Q: What does DD-RSH-CAM give for NaCa2IO6 (space group P21/c)?
A: The calculated electronic band gap from the dielectric-dependent range-separated hybrid DD-RSH-CAM is 7.25 eV.

Task: estimate the DD-RSH-CAM result for Zn2GaPN4 (space group I-4).
Answer: calculated electronic band gap from the dielectric-dependent range-separated hybrid DD-RSH-CAM 4.52 eV

Q: What does DD-RSH-CAM give for Rb3LuH6 (space group P21/c)?
A: The calculated electronic band gap from the dielectric-dependent range-separated hybrid DD-RSH-CAM is 6.02 eV.

Q: What does DD-RSH-CAM give for K2GeAs2 (space group Ibam)?
A: The calculated electronic band gap from the dielectric-dependent range-separated hybrid DD-RSH-CAM is 1.97 eV.

Task: estimate the DD-RSH-CAM result for CsBe2ScAl6V2O18 (space group R-3m).
Answer: calculated electronic band gap from the dielectric-dependent range-separated hybrid DD-RSH-CAM 6.75 eV